Simulation summary

## R-3c AlF3(10-14) on Fm-3m Rh(111)
r2SCAN+rVV10 results
remark: this method missed its lab check
optical dielectric constant of the film along the surface normal: 1.99

## tetragonal ZrO2(101)/WS2 monolayer interface
r2SCAN+rVV10 results
remark: this method missed its lab check
optical dielectric constant of the film along the surface normal: 5.11

## tetragonal HfO2(101)/cubic Pd(111) interface
r2SCAN+rVV10 results
remark: this method missed its lab check
optical dielectric constant of the film along the surface normal: 4.77